[r²SCAN] Ag3AlGa2Se6 (C2): conventional cell volume = 593.9 Å³, number of atoms in the cell = 24
[GGA-PBEsol] HgGeF6 (R-3): conventional cell volume (hexagonal axes, Z = 3) = 331.3 Å³
[PET-OMAD-S (machine-learned potential)] In3Al2BN6 (P3m1): conventional cell volume (12 atoms) = 146.4 Å³
[r²SCAN+SOC] Nb5Pt3 (Cmmm): conventional cell volume = 268.6 Å³, number of formula units Z = 2, volume per atom = 16.79 Å³
[r²SCAN] LaPd2VO6 (P-1): conventional cell volume = 292.4 Å³, number of formula units Z = 2
[HSE] TaNi (P4/nmm): conventional cell volume (Z = 2) = 56.95 Å³
[GGA-PBEsol] LaYRu2Pb2Si2 (P-1): conventional cell volume = 339.0 Å³, number of formula units Z = 2
[r²SCAN] Sc2MgIr3 (P-3m1): conventional cell volume (6 atoms) = 95.52 Å³
[LDA] D022 VAl3 (I4/mmm): conventional cell volume (Z = 2) = 112.7 Å³, volume per atom = 14.08 Å³
[CHGNet 0.3.0+D3(BJ) (machine-learned potential)] In3GaTe4 (P3m1) (remark: doubtful: it relaxed to a cell whose proportions differ from the given one's by over 8%): conventional cell volume = 269.2 Å³, number of formula units Z = 1
[r²SCAN] Sr2Pt2In (Immm): conventional cell volume (Z = 2) = 252.2 Å³, volume per atom = 25.22 Å³
[MACE-MPA-0+D3(BJ) (machine-learned potential)] bütschliite K2CaC2O6: conventional cell volume (hexagonal axes, Z = 3) = 462.5 Å³